First-principles data

When Ag2MgSiSe4 (I-42m) is calculated with r2SCAN+rVV10, the unit cell volume is 397.0 Å³ and the number of atoms in the cell is 16.
When GeO (P212121) is calculated with r2SCAN, the unit cell volume (16 atoms) is 246.7 Å³ and the volume per atom is 15.42 Å³.
When Ti2VSn (Ama2) is calculated with PBEsol, the unit cell volume is 263.1 Å³ and the number of formula units Z is 4.
We ran HSE06 on Au2MgSiS3Se (Cm) and found that its unit cell volume is 359.7 Å³ and its number of formula units Z is 2.
When YAl3N4 (Cm) is calculated with HSE06, the unit cell volume is 194.6 Å³ and the number of atoms in the cell is 16.
When ZnS (P63mc) is calculated with PET-MAD-S 1.6+D3(BJ) (machine-learned potential), the unit cell volume is 616.6 Å³ and the number of atoms in the cell is 32.
When TaVGe (P-62m) is calculated with SevenNet-l3i5 (machine-learned potential), the unit cell volume (Z = 3) is 138.0 Å³.
When HfTiC2 (P4/mmm) is calculated with PBEsol, the unit cell volume is 44.64 Å³ and the number of formula units Z is 1.